Calculated properties

Tb3FeCr2Te4 in P4mm
functional: r²SCAN
unit cell volume: 243.6 Å³
number of atoms in the cell: 10

Li4CaSb2 in No. 166
functional: GGA-PBEsol
unit cell volume (hexagonal axes, Z = 3): 446.1 Å³

CsRe2P2 in No. 139
functional: LDA
unit cell volume (Z = 2): 214.5 Å³

Al2B2N2SbAs in No. 8
functional: r²SCAN
unit cell volume: 214.3 Å³
number of atoms in the cell: 16

CuBiV2O7 in No. 5
functional: GGA-PBEsol
unit cell volume (Z = 2): 292.3 Å³

InSnBSe5 in No. 2
functional: r2SCAN+rVV10
unit cell volume: 761.6 Å³
number of formula units Z: 4

Sn2Cd3STe4 in No. 12
functional: r²SCAN
unit cell volume (Z = 2): 567.3 Å³
volume per atom: 28.37 Å³

ThNiSi3 in No. 65
functional: r²SCAN
unit cell volume (20 atoms): 347.4 Å³
volume per atom: 17.37 Å³

NaAgS in No. 67
functional: PBEsol+D3(BJ)
unit cell volume (12 atoms): 265.6 Å³

Cs2MgSi in No. 63
functional: r²SCAN
unit cell volume: 679.1 Å³
number of formula units Z: 4

LiAgIn2 in Fm-3m
functional: HSE
unit cell volume (Z = 4): 322.1 Å³
volume per atom: 20.13 Å³

CaBi2HfO6 in No. 146
functional: MACE-MPA-0 (machine-learned potential)
unit cell volume (hexagonal axes): 461.0 Å³
number of formula units Z: 3